When PbCaHfSnO6 in F-43m is calculated with MACE-MPA-0+D3(BJ) (machine-learned potential), the unit cell volume (40 atoms) is 545.9 Å³.
When Ba4GeTeBr2 in P2/m is calculated with GGA-PBEsol, the unit cell volume is 310.7 Å³ and the number of atoms in the cell is 8.
We ran GGA-PBEsol on YSc2AlN4 in Cm and found that its unit cell volume is 182.2 Å³ and its number of formula units Z is 2.
We ran GGA-PBE on SrPd2As2 in I4/mmm and found that its unit cell volume is 204.8 Å³ and its number of formula units Z is 2.
We ran HSE12s+SOC on PdIn6 in P4/mmm and found that its unit cell volume is 173.0 Å³, its number of atoms in the cell is 7 and its volume per atom is 24.71 Å³.
We ran PET-OMat-S (machine-learned potential) on CoMn in C2/m and found that its unit cell volume is 183.4 Å³ and its number of formula units Z is 8.
When Mg2Pb2S2TeSe in Pm is calculated with PET-OMat-S (machine-learned potential), the unit cell volume (8 atoms) is 257.7 Å³.
We ran GGA-PBEsol on Co3NiSi8 in I4/mmm and found that its unit cell volume (24 atoms) is 303.6 Å³ and its volume per atom is 12.65 Å³.
We ran r2SCAN-L on AuGaO2 in R-3m and found that its unit cell volume (hexagonal axes) is 147.4 Å³ and its number of formula units Z is 3.
When NiAs-type nickel(II) telluride in P6_3/mmc is calculated with SevenNet-0 (machine-learned potential), the unit cell volume is 73.94 Å³ and the number of atoms in the cell is 4.
When Sc6Zn6In2Sn in C2/m is calculated with SevenNet-l3i5 (machine-learned potential), the unit cell volume is 579.2 Å³ and the number of atoms in the cell is 30.
We ran GGA-PBEsol on hexagonal nickel selenide in P6_3/mmc and found that its unit cell volume (Z = 2) is 58.93 Å³.
When VFe2Pt8 in C2/m is calculated with r²SCAN, the unit cell volume (Z = 2) is 323.2 Å³.
When HfZr4In in Cmmm is calculated with HSE12s+SOC, the unit cell volume is 273.2 Å³ and the number of atoms in the cell is 12.
We ran vdW-DF-cx on Zr6AgIn in Pm-3 and found that its unit cell volume is 169.9 Å³ and its number of formula units Z is 1.
We ran Stillinger-Weber (force field) on Cd2ZnSe3 in P3m1 and found that its unit cell volume (6 atoms) is 155.4 Å³.